DFT results

With r2SCAN+rVV10, we obtain for tetragonal La<sub>2</sub>ON (P4/mmm) a cell volume per atom of 18 Å^3/atom.
Calculations on orthorhombic Nd<sub>2</sub>ThN<sub>3</sub> (Immm) with PBEsol, quasi-harmonic to first order yield an average linear thermal expansion coefficient at 300 K (PBEsol) of 7.5 ppm/K, a PBEsol mean coefficient of linear thermal expansion (CLTE) between 300 and 1000 K of 8.2 ppm/K, an average Grüneisen parameter at 300 K (PBEsol) of 1.65 and a PBEsol thermal pressure coefficient at 300 K of 3.62 MPa/K.
Calculations on Zn2STe (P3m1) (+1% biaxial strain in the (0001) plane) with PBEsol yield a compression modulus of 57 GPa.
With the Wannier-Mott model (on r2SCAN's masses and permittivity), we obtain for monoclinic GeWO<sub>4</sub> (C2/c) an exciton binding energy E<sub>b</sub> (Wannier–Mott model) of 0.354 eV and a Wannier exciton Bohr radius a<sub>X</sub> of 4.3 Å.